When a Sn_Te center in monoclinic P₂Te₂O₉ in #9 (under growth conditions most conducive to the defect, on the 4a site at (0.03, 0.47, 0.06)) is calculated with r2SCAN with HSE06 band edges (remark: further charges may be stable), the formation energy ΔE_f with the Fermi level at the center of the bandgap is 1.35 eV.
We ran r2SCAN+rVV10 on BaSrMgTe3 in Pnma and found that its one-dimensional rms displacement of Ba atoms at 0 K is 0.042 angstrom, its one-dimensional rms displacement of Sr atoms at 0 K is 0.049 angstrom, its one-dimensional rms displacement of Mg atoms at 0 K is 0.061 angstrom and its one-dimensional rms displacement of Te atoms at 0 K is 0.042 angstrom.
When the (110) surface of Ga3AlP4 in I-42m (ending in Ga2P2 over GaAlP2, from the bulk band edges) is calculated with HSE06, the valence band maximum below the vacuum level is 5.90 eV.
When Pm on Bi's site in BiInTe2 in R3m (in the growth that favours it most) is calculated with r2SCAN+rVV10 with HSE06 band edges (remark: The perfect crystal gains by a distortion that a defect or a carrier set off in another calculation, so it is probably unstable at 0 K, and these numbers are for the undistorted form), the formation energy E_f of the defect with charge 0 for a Fermi level at the top of the valence band is 0.05 eV.
We ran optPBE-vdW on trigonal In₃GaAl₂N₆ in #156 and found that its theoretical direct band gap is 0.415 eV.
When amorphous 46Al₂O₃-23.4HfO₂-23.4ZrO₂-7.3SiO₂ (mol%) is calculated with r2SCAN+rVV10 (remark: a learned potential made the glass), the vibrational specific heat (harmonic, T = 500 K) is 0.646 kJ/(kg K) and the vibrational specific heat (harmonic, T = 600 K) is 0.677 kJ/(kg K).
When tetragonal Ta₂Co₂AlSb in #122 is calculated with vdW-DF2, the formation energy from the elements is -0.32 eV per atom.
When monoclinic Ca₂PdScO₆ in #14 is calculated with r2SCAN, the magnetic moment per atom is 0.10 Bohr magnetons per atom.
In experiments on Mn3Ge (phase not stated), the band gap is 0 eV (a metal, no gap). When Mn3Ge in Fm-3m is calculated with HSE06, the theoretical band gap is 0.00 eV.
We ran r2SCAN + SOC on conduction-band electrons in monoclinic CdCN₃H₆I₃ in #9 and found that its Seebeck coefficient at 300 K and a carrier concentration of 1e+18 cm⁻³ is -388 μV K⁻¹, its Seebeck coefficient at 300 K and a carrier concentration of 1e+19 cm⁻³ is -199 μV K⁻¹, its Seebeck coefficient at 300 K and a carrier concentration of 1e+20 cm⁻³ is -65 μV K⁻¹ and its Seebeck coefficient at 300 K and a carrier concentration of 1e+21 cm⁻³ is -37 μV K⁻¹.
When a V_N center in trigonal Ge₃N₄ in #159 (6c site (0.0, 0.68, 0.04), in equilibrium with the host's decomposition products) is calculated with r2SCAN with HSE06 band edges (remark: further charges may be stable), the formation energy E_f of the defect with charge +1 for a Fermi level at the top of the valence band is 0.85 eV, the formation energy E_f of the defect with charge 0 for a Fermi level at the top of the valence band is 2.71 eV, the formation energy E_f of the defect with charge -1 for a Fermi level at the top of the valence band is 5.10 eV, the formation energy E_f of the defect with charge -2 for a Fermi level at the top of the valence band is 8.86 eV and the formation energy E_f of the defect with charge -3 for a Fermi level at the top of the valence band is 13.00 eV.
We ran HSE06 on monoclinic Fe₂PdSe₄ in #12 and found that its theoretical band gap is 0.00 eV.
We ran r2SCAN on trigonal Li₂GeF₆ in #150 and found that its largest squared electromechanical coupling factor for thickness-shear vibration is 0.4 %, its thin-film piezo coefficient e31f (max.) is 0.15 C/m² and its maximum energy harvesting figure of merit is 0.39 GPa.
When monoclinic Sr₂Fe₂Bi₂N in #12 is calculated with HSE06 (remark: not the ground state; doubtful: the cells may be in different spin or electronic states, so their differences needn't come from the stated change), the magnetic moment per atom is 1.04 Bohr magnetons per atom.
When Er on Ta's site in B-Ta2O5 in C2/c (in the growth that favours it most) is calculated with r2SCAN with HSE06 band edges (remark: further charges may be stable), the formation energy E_f of the defect with charge 0 for a Fermi level at the top of the valence band is 4.57 eV, the formation energy E_f of the defect with charge -1 for a Fermi level at the top of the valence band is 5.41 eV and the formation energy E_f of the defect with charge -2 for a Fermi level at the top of the valence band is 6.59 eV.
We ran r2SCAN on the (110) face of cubic HoTl₃ in #221 (HoTl-terminated, with 2 Tl beneath and, on the other side, terminated by 2 Tl, with HoTl beneath) and found that its surface energy averaged over both terminations is 0.68 J m⁻² and its mean surface stress (f_xx + f_yy)/2 (tension positive) is 1.3 N/m.